MnSeI (Pmmn, orthorhombic) by r2SCAN+rVV10 => cell volume V 167.6 Å³, number of formula units Z 2
Rh₃Co₂La₂B₄ (Fmmm, orthorhombic) by r2SCAN meta-GGA => cell volume V 584.3 Å³, number of formula units Z 4